Mg8CuGa2 (space group C2/m); r2SCAN meta-GGA (remark: metallic, and in good metals electrons carry most of the heat); bulk over shear modulus: 2.17; longitudinal sound speed: 5.10 km/s; transverse sound speed: 2.72 km/s; mean sound speed: 3.04 km/s; Debye temperature: 335 K; minimum lattice thermal conductivity: 0.80 W/(m K)
LaMgAl (space group Imma); r2SCAN meta-GGA (remark: metallic, and in good metals electrons carry most of the heat); bulk over shear modulus: 1.49; longitudinal sound speed: 4.84 km/s; transverse sound speed: 2.88 km/s; mean sound speed: 3.19 km/s; Debye temperature: 325 K; minimum lattice thermal conductivity: 0.69 W/(m K)
Lu(OH)2Cl (space group P21/m); r²SCAN+rVV10; bulk over shear modulus: 1.77; longitudinal sound speed: 4.35 km/s; transverse sound speed: 2.46 km/s; mean sound speed: 2.74 km/s; Debye temperature: 364 K; minimum lattice thermal conductivity: 1.0 W/(m K)